Computed values

1. tetragonal ZrRhGa5 in P4/mmm: DFT-r2SCAN total spin moment 0.00 μB/formula unit
2. monoclinic LiAgFeF6 in Pc: DFT-r2SCAN total spin moment 4.00 μB/formula unit
3. pyrochlore Ho2V2O7: DFT-HSE06 (remark: 4f moments left out) total spin moment 2.00 μB/formula unit
4. tetragonal ZrFe4P2 in P4_2/mnm: DFT-PBEsol (remark: the magnetic order is undecided) total spin moment 0.99 μB/formula unit
5. Fe2Rh3Pt2Ni in Amm2: DFT-r2SCAN (remark: another spin order may be lower) total spin moment 9.33 μB/formula unit
6. orthorhombic Na2MnGaF8 in Cmmm: r²SCAN+U total spin moment 0.00 μB/formula unit
7. tetragonal CeMo2P2 in I4/mmm: DFT-PBE total spin moment 0.00 μB/formula unit
8. tetragonal sodium chromate(VI) in I-4: DFT-r2SCAN total spin moment 0.00 μB/formula unit
9. tetragonal La2FeIr4Pb3 in P-4m2: mBEEF (remark: another spin order may be lower) total spin moment 3.08 μB/formula unit
10. monoclinic CoFePdNi in P2/m: optB88-vdW (remark: another spin order may be lower) total spin moment 5.46 μB/formula unit
11. LiAlTe2 in I-42d: DFT-r2SCAN total spin moment 0.00 μB/formula unit
12. MnPt5 in Cmmm: DFT-PBEsol total spin moment 4.52 μB/formula unit
13. hexagonal caesium lead fluoride in P6_3/mmc: DFT-HSE06 total spin moment 0.00 μB/formula unit
14. trigonal ZnH(OH) in P3m1: r²SCANh total spin moment 0.00 μB/formula unit
15. tetragonal Tl2AgAuTe4 in I-42m: HSEsol total spin moment 0.00 μB/formula unit
16. triclinic Ni2Pd13 in P-1: DFT-r2SCAN total spin moment 6.70 μB/formula unit
17. LaAgPb in P63mc: DFT-PBEsol total spin moment 0.00 μB/formula unit
18. orthorhombic RuCoNi2PtAl5 in Amm2: DFT-PBE (remark: another spin order may be lower) total spin moment 1.08 μB/formula unit
19. HfZrCo6B in P4mm: WC (remark: another spin order may be lower) total spin moment 2.58 μB/formula unit
20. triclinic BaVO3 in P1: r²SCAN+U total spin moment 0.00 μB/formula unit
21. orthorhombic LuWN3 in Pmc2_1: r²SCAN+rVV10 total spin moment 0.00 μB/formula unit
22. orthorhombic Cu2Be7Te8 in Imm2: DFT-r2SCAN total spin moment 0.00 μB/formula unit
23. orthorhombic Th2TiOsIr2Al8 in Cmcm: DFT-r2SCAN total spin moment 0.00 μB/formula unit
24. rhombohedral Sr3MgSnO6 in R-3c: DFT-PBEsol total spin moment 0.00 μB/formula unit